Simulation summary

tetragonal SrMg8Ag4 (I4/mmm, No. 139) by r2SCAN -> ħω_p (intraband, unscreened) 5.20 eV, energy of the lowest plasmon mode 9.43 eV, plasmonic FOM (−Re ε/Im ε) at 633 nm 1.9, total solar absorptance of an opaque surface 18 %, luminous transmittance of a 10 nm thick film 38 %, width of the energy range where the principal components of Re ε differ in sign 0.00 eV
trigonal CuTa2S4 (P3m1, No. 156) by r2SCAN+rVV10 -> ħω_p (intraband, unscreened) 2.55 eV, smallest eigenvalue of the unscreened plasma frequency tensor 0.42 eV, energy of the lowest plasmon mode 0.92 eV, spectral width of the transmission window above the plasmon 0.88 eV, total solar absorptance of an opaque surface 67 %, luminous transmittance of a 10 nm thick film 46 %
Mg2In (Immm) by r2SCAN -> ħω_p (intraband, unscreened) 8.08 eV, smallest eigenvalue of the unscreened plasma frequency tensor 7.79 eV, energy of the lowest plasmon mode 11.39 eV, plasmonic FOM (−Re ε/Im ε) at 633 nm 1.4, total solar absorptance of an opaque surface 16 %, luminous transmittance of a 10 nm thick film 14 %
tetragonal Ba2SrCaAu (P4/mmm, No. 123) by r2SCAN -> ħω_p (intraband, unscreened) 2.57 eV, smallest eigenvalue of the unscreened plasma frequency tensor 2.47 eV, energy of the lowest plasmon mode 3.75 eV, spectral width of the transmission window above the plasmon 0.11 eV, plasmonic FOM (−Re ε/Im ε) at 633 nm 1.9, total solar absorptance of an opaque surface 34 %
hexagonal CaPt2Si (P6222, No. 180) by r2SCAN -> ħω_p (intraband, unscreened) 2.65 eV, energy of the lowest plasmon mode 12.64 eV, total solar absorptance of an opaque surface 48 %, luminous transmittance of a 10 nm thick film 35 %, width of the energy range where the principal components of Re ε differ in sign 0.00 eV, average imaginary part of the interband relative permittivity (800–2500 nm) 27
tetragonal BaNdMn2O5 (P4/mmm, No. 123) by r2SCAN+U -> ħω_p (intraband, unscreened) 2.64 eV, smallest eigenvalue of the unscreened plasma frequency tensor 0.03 eV, energy of the lowest plasmon mode 1.49 eV, interband threshold energy Eib 3.02 eV, spectral width of the transmission window above the plasmon 1.53 eV, total solar absorptance of an opaque surface 73 %
monoclinic TiPdSi (P21/m, No. 11) by r2SCAN -> ħω_p (intraband, unscreened) 1.66 eV, smallest eigenvalue of the unscreened plasma frequency tensor 1.14 eV, energy of the lowest plasmon mode 18.32 eV, total solar absorptance of an opaque surface 45 %, luminous transmittance of a 10 nm thick film 20 %, width of the energy range where the principal components of Re ε differ in sign 0.00 eV
rhombohedral MgAuZnGa (R3m, No. 160) by r2SCAN -> ħω_p (intraband, unscreened) 7.39 eV, smallest eigenvalue of the unscreened plasma frequency tensor 6.08 eV, energy of the lowest plasmon mode 13.33 eV, plasmonic FOM (−Re ε/Im ε) at 633 nm 0.65, total solar absorptance of an opaque surface 29 %, luminous transmittance of a 10 nm thick film 28 %